First-principles data

Task: estimate the DFT-r2SCAN result for TaMo7 (space group Cmmm, No. 65).
Answer: E_hull 7 meV atom⁻¹, E_coh per atom 5.99 eV/atom, D(EF) 0.48 per eV per atom, Sommerfeld constant without mass enhancement 9.04 mJ/(mol K²), density ρ 11.14 g/cm³ and SOC-corrected formation energy -0.067 eV/atom

Q: What does DFT-r2SCAN give for YPt8Sb2 (space group C2/m, No. 12)?
A: The E_hull is 83 meV atom⁻¹, the E_coh per atom is 5.48 eV/atom, the D(EF) is 0.49 per eV per atom, the Sommerfeld constant without mass enhancement is 12.6 mJ/(mol K²), the density ρ is 15.6 g/cm³ and the SOC-corrected formation energy is -0.467 eV/atom.

Q: What does r²SCAN+rVV10 give for CsMo3Se3 (space group P63/m, No. 176)?
A: The E_hull is 0.0 meV atom⁻¹, the E_coh per atom is 4.70 eV/atom, the D(EF) is 0.009 per eV per atom, the Sommerfeld constant without mass enhancement is 0.14 mJ/(mol K²) and the density ρ is 6.15 g/cm³.
Measurements on it find a density of 6.15 g/cm³ (X-ray density).

Q: What does DFT-r2SCAN give for Pd4InAl3 (space group R3, No. 146)?
A: The E_hull is 44 meV atom⁻¹, the E_coh per atom is 4.49 eV/atom, the D(EF) is 0.27 per eV per atom, the Sommerfeld constant without mass enhancement is 5.12 mJ/(mol K²) and the density ρ is 8.42 g/cm³.

Task: estimate the DFT-r2SCAN result for Na3PdAs3 (space group C2/m, No. 12).
Answer: E_hull 43 meV atom⁻¹, E_coh per atom 2.78 eV/atom, D(EF) 0.30 per eV per atom, Sommerfeld constant without mass enhancement 4.97 mJ/(mol K²) and density ρ 4.50 g/cm³

Q: What does DFT-r2SCAN give for Sc3Au11 (space group Immm, No. 71)?
A: The E_hull is 177 meV atom⁻¹, the E_coh per atom is 3.99 eV/atom, the D(EF) is 0.47 per eV per atom, the Sommerfeld constant without mass enhancement is 15.7 mJ/(mol K²), the density ρ is 14.38 g/cm³ and the SOC-corrected formation energy is -0.452 eV/atom.

Task: estimate the DFT-r2SCAN result for Mg2ScTaO6 (space group R3, No. 146).
Answer: Cv (T = 50 K) 15 J/(mol K), Cv (T = 100 K) 59 J/(mol K), Cv (T = 200 K) 142 J/(mol K), Cv (T = 298 K) 186 J/(mol K), Cv (T = 600 K) 230 J/(mol K) and Cv (T = 1000 K) 242 J/(mol K)

Q: What does DFT-r2SCAN give for Zr2TiC3 (space group P-3m1, No. 164)?
A: The E_hull is 56 meV atom⁻¹, the E_coh per atom is 7.42 eV/atom, the D(EF) is 0.13 per eV per atom, the Sommerfeld constant without mass enhancement is 1.92 mJ/(mol K²) and the density ρ is 6.09 g/cm³.

Task: estimate the DFT-r2SCAN result for half-Heusler ZrPtPb.
Answer: softest optical mode frequency at q = 0 (negative if unstable) 141.3 cm^-1, average linear thermal expansion coefficient at 300 K 7.699 ×10⁻⁶ K⁻¹, Grüneisen γ(300 K) 1.751, constant-pressure heat capacity (Cp) at 300 K 72.99 J/(mol K) and entropy at 298.15 K 116.01 J/(mol K)

Q: What does PBEsol+DMFT give for the (10-10) Zr3FeAl3Si2 surface (space group P-62m, No. 189) (11.4-Å-thick slab)?
A: The electronic specific heat coefficient is 7.722 mJ/(mol K²).

Task: estimate the DFT-PBEsol result for NbNi2 (space group I4/mmm).
Answer: softest optical mode frequency at q = 0 (negative if unstable) 190.6 cm^-1, average linear thermal expansion coefficient at 300 K 8.727 ×10⁻⁶ K⁻¹, linear thermal expansivity normal to the c-axis at 300 K 8.181 ×10⁻⁶ K⁻¹, linear thermal expansion coefficient parallel to the c axis at 300 K 9.818 ×10⁻⁶ K⁻¹, Grüneisen γ(300 K) 1.861 and constant-pressure heat capacity (Cp) at 300 K 72.57 J/(mol K)

Task: estimate the PBEsol+DMFT result for ScMo2Al4 (space group I4/mmm, No. 139).
Answer: electronic specific heat coefficient 9.121 mJ/(mol K²)

Task: estimate the DFT-r2SCAN result for NaBaP3O9 (space group P212121).
Answer: lattice vibrational entropy at 50 K 25 J/(mol K), lattice vibrational entropy at 100 K 78 J/(mol K), lattice vibrational entropy at 200 K 178 J/(mol K), lattice vibrational entropy at 298 K 260 J/(mol K), lattice vibrational entropy at 600 K 447 J/(mol K) and lattice vibrational entropy at 1000 K 609 J/(mol K)

Task: estimate the DFT-r2SCAN result for MgSeO4 (magnesium selenate) (space group Pnma, No. 62).
Answer: lattice vibrational entropy at 50 K 6.0 J/(mol K), lattice vibrational entropy at 100 K 25.8 J/(mol K), lattice vibrational entropy at 200 K 69.6 J/(mol K), lattice vibrational entropy at 298 K 107.4 J/(mol K), lattice vibrational entropy at 600 K 192.6 J/(mol K) and lattice vibrational entropy at 1000 K 264.0 J/(mol K)

Q: What does PBEsol+DMFT give for RuAu (space group P4/nmm, No. 129) (with the lattice vectors of NiAu)?
A: The electronic specific heat coefficient is 5.774 mJ/(mol K²).

Task: estimate the DFT-r2SCAN result for D03 Ta3W.
Answer: lattice vibrational entropy at 50 K 15.6 J/(mol K), lattice vibrational entropy at 100 K 54.4 J/(mol K), lattice vibrational entropy at 200 K 112.8 J/(mol K), lattice vibrational entropy at 298 K 150.8 J/(mol K), lattice vibrational entropy at 600 K 219.2 J/(mol K) and lattice vibrational entropy at 1000 K 269.6 J/(mol K)

Q: What does DFT-r2SCAN give for Ba2Mg2GeSi (space group P4mm, No. 99)?
A: The E_hull is 0.0 meV atom⁻¹, the E_coh per atom is 3.23 eV/atom, the D(EF) is 0.08 per eV per atom, the Sommerfeld constant without mass enhancement is 1.14 mJ/(mol K²) and the density ρ is 4.11 g/cm³.

Task: estimate the DFT-r2SCAN result for SrIr2Zn3 (space group Cmcm, No. 63).
Answer: E_hull 8 meV atom⁻¹, E_coh per atom 3.78 eV/atom, D(EF) 0.51 per eV per atom, Sommerfeld constant without mass enhancement 7.14 mJ/(mol K²), density ρ 9.96 g/cm³ and SOC-corrected formation energy -0.373 eV/atom

Task: estimate the DFT-r2SCAN result for La3MnC3 (space group Cmcm).
Answer: E_hull 94 meV atom⁻¹, E_coh per atom 5.61 eV/atom, D(EF) 0.44 per eV per atom, Sommerfeld constant without mass enhancement 7.21 mJ/(mol K²) and density ρ 6.44 g/cm³

Task: estimate the PBEsol+DMFT result for LuNi2Sb (space group P63/mmc).
Answer: electronic specific heat coefficient 11.384 mJ/(mol K²)

Q: What does PBEsol+DMFT give for the (11-20) surface of RhNiCu2 (space group R-3m) (3.9 Å film)?
A: The electronic specific heat coefficient is 23.084 mJ/(mol K²).

Q: What does PBEsol+DMFT give for MnCr2Co3 (space group C2/m, No. 12)?
A: The electronic specific heat coefficient is 22.152 mJ/(mol K²).

Q: What does r²SCAN, harmonic, at constant volume give for Cu2HgSnTe3S (space group Cm)?
A: The CV(298 K) from r2SCAN harmonic phonons is 192.0 J/(mol K).

Task: estimate the DFT-r2SCAN result for Pt2Sn3 (space group P63/mmc).
Answer: E_hull 0.0 meV atom⁻¹, E_coh per atom 4.74 eV/atom, D(EF) 0.30 per eV per atom, Sommerfeld constant without mass enhancement 3.55 mJ/(mol K²), density ρ 11.48 g/cm³ and SOC-corrected formation energy -0.485 eV/atom